DFT results

With LAK, we obtain for Y3AgO in P4/mbm an electronic DOS in a window of about ±0.2 eV centered on the Fermi energy of 0.640 states/eV per atom.

Calculations on ZrMo2AlN4 in P3m1, No. 156 (in the WMo2AlN4 lattice) with MS1 yield an electronic DOS in a window of about ±0.2 eV centered on the Fermi energy of 0.478 states/eV per atom.

With PBEsol, we obtain for IrNiCuAl in Pmmm an electronic DOS in a window of about ±0.2 eV centered on the Fermi energy of 0.807 states/eV per atom and an average electron speed at the Fermi level of 3.069 10⁵ m/s.

With r2SCAN, we obtain for SrLaAuIn in F-43m, No. 216 an electronic DOS in a window of about ±0.2 eV centered on the Fermi energy of 0.702 states/eV per atom, an average electron speed at the Fermi level of 4.497 10⁵ m/s, an intraband plasma frequency ωp (isotropic average) of 4.446 eV and a directionally averaged resistivity–mean free path product of 14.83 10⁻¹⁶ Ω m².

With PBEsol+SOC, we obtain for Pu2Au2In in P4/mbm, No. 127 (remark: not the ground state) an electronic DOS in a window of about ±0.2 eV centered on the Fermi energy of 2.873 states/eV per atom, a max. atomic spin moment ms of 4.793 μ_B and a magnitude of the largest atomic orbital magnetic moment of 2.780 μ_B.

With HSE12s, we obtain for Ta2W2C3Si in C2/m, No. 12 an electronic DOS in a window of about ±0.2 eV centered on the Fermi energy of 0.333 states/eV per atom.

With mBEEF, we obtain for Hf3S2SeTe3 in R3, No. 146 (-3% equibiaxial strain in (0001)) an electronic DOS in a window of about ±0.2 eV centered on the Fermi energy of 0.242 states/eV per atom.

Calculations on Pt6AgAu in P4/mmm, No. 123 with r2SCAN-L yield an electronic DOS in a window of about ±0.2 eV centered on the Fermi energy of 0.959 states/eV per atom.

With r2SCAN, we obtain for VRu2Si in Fm-3m, No. 225 (remark: not the ground state) an electronic DOS in a window of about ±0.2 eV centered on the Fermi energy of 0.549 states/eV per atom, an average electron speed at the Fermi level of 2.125 10⁵ m/s, a spin polarization near EF of 99.59 % and a max. atomic spin moment ms of 1.045 μ_B.

With PBEsol, we obtain for the (100) surface of Mg2Si in P4/nmm (10.3 Å film) an electronic DOS in a window of about ±0.2 eV centered on the Fermi energy of 0.363 states/eV per atom.

With LDA, we obtain for La2AgAuGa4 in Amm2 an electronic DOS in a window of about ±0.2 eV centered on the Fermi energy of 0.397 states/eV per atom.

With LDA, we obtain for Ta2WTi in Fm-3m, No. 225 (in the Ta2WCu lattice) an electronic DOS in a window of about ±0.2 eV centered on the Fermi energy of 1.306 states/eV per atom and an average electron speed at the Fermi level of 5.165 10⁵ m/s.

Calculations on ZrAgAl in Imma, No. 74 with AM05 yield an electronic DOS in a window of about ±0.2 eV centered on the Fermi energy of 1.192 states/eV per atom.

Calculations on a sheet of PbSnSe2 (two layers, turned 180°, Pb over Sn) with HISS yield an electronic DOS in a window of about ±0.2 eV centered on the Fermi energy of 0.243 states/eV per atom.

Calculations on SrCr2C2 in I4/mmm, No. 139 with LDA yield an electronic DOS in a window of about ±0.2 eV centered on the Fermi energy of 0.870 states/eV per atom and a max. atomic spin moment ms of 0.006 μ_B.

With HSE06, we obtain for LaAgIn5 in P4/mmm (-0.75% biaxial strain in the (001) plane) an electronic DOS in a window of about ±0.2 eV centered on the Fermi energy of 0.339 states/eV per atom, an energy difference ΔE with respect to the unstrained lattice of 0.669 meV/atom and a mean in-plane normal stress in the tension-positive convention of -0.609 GPa.

Calculations on Ag7Al in Fmmm with OFR2 yield an electronic DOS in a window of about ±0.2 eV centered on the Fermi energy of 0.282 states/eV per atom.

Calculations on YHfGe in P4/nmm, No. 129 with PBEsol yield an electronic DOS in a window of about ±0.2 eV centered on the Fermi energy of 0.814 states/eV per atom, a Voigt–Reuss–Hill shear modulus of 47.59 GPa, a Young's modulus (Voigt–Reuss–Hill average) of 121.8 GPa, a stiffness matrix element C11 of 137.8 GPa, a stiffness matrix element C12 of 82.84 GPa and a stiffness matrix element C13 of 51.61 GPa.

With r2SCAN, we obtain for GeSi3 in R-3, No. 148 an electronic DOS in a window of about ±0.2 eV centered on the Fermi energy of 0.069 states/eV per atom.

Calculations on the (001) surface of Hf2CoN2 in I4/mmm (11.6 Å film) with HSE06 yield an electronic DOS in a window of about ±0.2 eV centered on the Fermi energy of 0.215 states/eV per atom.

With r2SCAN+SOC, we obtain for BaPtZn3 in I4mm, No. 107 an electronic DOS in a window of about ±0.2 eV centered on the Fermi energy of 0.486 states/eV per atom.

Calculations on CuAsS in P-3m1, No. 164 with HISS yield an electronic DOS in a window of about ±0.2 eV centered on the Fermi energy of 0.185 states/eV per atom.

Calculations on Ba2Y2LiAg3 in I4mm (-1.5% uniaxial strain along [001], other dimensions held) with LDA yield an electronic DOS in a window of about ±0.2 eV centered on the Fermi energy of 0.814 states/eV per atom, an energy difference ΔE with respect to the unstrained lattice of 1.198 meV/atom and a uniaxial stress σ (positive in tension) of -1.090 GPa.

With r2SCAN+rVV10, we obtain for Ti3MoAl2 in P-3m1, No. 164 (-1.5% axial strain in the [0001] direction) (remark: doubtful: the average over energy may be far from the value at the Fermi level itself, and can even change the other way) an electronic DOS in a window of about ±0.2 eV centered on the Fermi energy of 0.395 states/eV per atom.